Computed values

| crystal | space group | functional | result |
|---|---|---|---|
| Rb2(O2)Br | C2/m | r2SCAN+rVV10 shifted to the HSE06 gap | n at 589 nm along the indicatrix axis 36° from the crystallographic c axis 1.51; refractive index at 589 nm in a direction 43° from the a axis 1.53; nb(589 nm) 1.60 |
| C10H13ClN4O | #9 | r2SCAN+rVV10 shifted to the HSE06 gap | n at 589 nm along the indicatrix axis 9° from the crystallographic c axis 1.74; nb(589 nm) 1.90; refractive index at 589 nm nearly parallel to a* 1.90 |
| Na2AgSrF8 | #2 | r2SCAN shifted to the HSE06 gap | refractive index at 589 nm in a direction 37° from the a axis 1.97; index of refraction at 589 nm along a principal axis tilted 30° from b 2.25; n(589 nm) nearly ⊥ ab 2.90 |
| C14H11N3O5 | #2 | r2SCAN+rVV10 shifted to the HSE06 gap | refractive index at 589 nm in a direction 51° from the a axis 1.68; n at 589 nm along the indicatrix axis 33° from the crystallographic c axis 1.95; refractive index at 589 nm in a direction 40° from the a axis 2.33 |